2H-tin disulfide in P-3m1, trigonal
functional: DFT (LDA)
unit-cell volume: 64.81 Å³
number of atoms in the cell: 3
volume per atom: 21.61 Å³

UOIBr2 in C2/m, monoclinic
functional: r2SCAN+rVV10
unit-cell volume (Z = 4): 608.6 Å³

Cd2Si2PSbAs2 in C2, monoclinic
functional: HISS+SOC
unit-cell volume: 388.4 Å³
number of atoms in the cell: 16

Ta3Mo4 in I4/mmm, tetragonal
functional: DFT (r2SCAN)
unit-cell volume: 230.9 Å³
number of formula units Z: 2

Li3Fe5S8 in P1
functional: DFT (r2SCAN)
unit-cell volume (16 atoms): 313.6 Å³

B2 HfRu in Pm-3m
functional: LAK
unit-cell volume (2 atoms): 35.02 Å³

Ta4FeCo in I422
functional: DFT (r2SCAN)
unit-cell volume: 184.9 Å³
number of formula units Z: 2
volume per atom: 15.41 Å³

beryllium chloride in P4_2/nmc, tetragonal
functional: r2SCAN+rVV10
unit-cell volume (Z = 2): 115.8 Å³
volume per atom: 19.30 Å³

LaPdAuAg in R3m, rhombohedral
functional: DFT (r2SCAN)
unit-cell volume (hexagonal axes, Z = 3): 267.6 Å³

lithium cobalt oxide in P-1, triclinic
functional: DFT (r2SCAN)
unit-cell volume: 128.2 Å³
number of formula units Z: 4

BaYO3 in Imma, orthorhombic
functional: AM05
unit-cell volume (Z = 4): 333.1 Å³

C15H10ClFO2S in P-1, triclinic
functional: r2SCAN+rVV10
unit-cell volume: 625.8 Å³
number of atoms in the cell: 60
volume per atom: 10.43 Å³

Sn4ZrGe5 in R3m, rhombohedral
functional: DFT (r2SCAN)
unit-cell volume (hexagonal axes, 30 atoms): 870.1 Å³
volume per atom: 29.00 Å³

YIn3N4 in Pm-3m, cubic
functional: DFT (r2SCAN)
unit-cell volume (Z = 1): 106.0 Å³

ZnAl in Fd-3m, cubic
functional: PET-OMat-S (machine-learned potential)
unit-cell volume (16 atoms): 264.7 Å³
volume per atom: 16.54 Å³

CsAgBr3 in Pm-3m, cubic
functional: DFT (r2SCAN)
unit-cell volume (5 atoms): 159.0 Å³
volume per atom: 31.80 Å³

T′-Pr2CuO4 in I4/mmm
functional: DFT (r2SCAN)
unit-cell volume (14 atoms): 196.4 Å³

Lu24Cu23AlO72 in P-1, triclinic
functional: r2SCAN+U
unit-cell volume: 1298 Å³
number of formula units Z: 1

Cd3Hg3Se2S4 in Cm, monoclinic
functional: Stillinger-Weber (force field)
unit-cell volume: 621.7 Å³
number of atoms in the cell: 24

Ti2NbMo3N6 in R3, rhombohedral
functional: DFT-PBEsol
unit-cell volume (hexagonal axes): 352.4 Å³
number of formula units Z: 3
volume per atom: 9.790 Å³

Ag4CaAs2 in R-3m, rhombohedral
functional: PET-OMat-S (machine-learned potential)
unit-cell volume (hexagonal axes, Z = 3): 424.6 Å³
volume per atom: 20.22 Å³

Ba4N2ClF in R-3m, rhombohedral
functional: r2SCAN+rVV10
unit-cell volume (hexagonal axes, Z = 3): 595.4 Å³
volume per atom: 24.81 Å³

Al7PAs6 in R3m
functional: GFN1-xTB (tight binding)
unit-cell volume (hexagonal axes): 907.8 Å³
number of atoms in the cell: 42
volume per atom: 21.61 Å³

Ca2AuAs2 in P-6m2, hexagonal
functional: DFT (r2SCAN)
unit-cell volume (5 atoms): 126.1 Å³